* C13H14Br2Ti (space group C2/c, No. 15): r²SCAN+rVV10 elastic constant (C46) -1.3 GPa
* AlCrSe3 (space group Cmc21, No. 36): r²SCAN+rVV10 energy above hull 18 meV/atom, cohesive energy 4.04 eV/atom, density 4.68 g/cm³
* CaAuSi (space group P63/mmc): r2SCAN meta-GGA daylight through a 10 nm film 40 %, width of hyperbolic range 0.09 eV, mean interband ε2 from 800 to 2500 nm 16
* Eu5Sn2As6 (space group Pbam, No. 55): r²SCAN+rVV10 magnetisation 1.16 T, spin polarisation at Fermi level 68 %
* LaCuMgFeO6 (space group Pc, No. 7): r²SCAN+U bulk modulus 127 GPa
* CdTe(110) with a NbAs2(20-1) overlayer: r²SCAN+rVV10 (remark: this method failed a lab check: work of separation) work of separation 0.61 J/m²
* Tb2O2Te(103)/CaCd2P2(10-11) stack: r²SCAN+rVV10 with HSE06 band edges (remark: 4f levels left out) valence offset (film less substrate) -0.18 eV, conduction offset (film less substrate) -0.04 eV
* Pt2Cu3 (space group C2/m, No. 12): r2SCAN meta-GGA permittivity at 633 nm (ε1) -9.9, permittivity at 633 nm (ε2) 22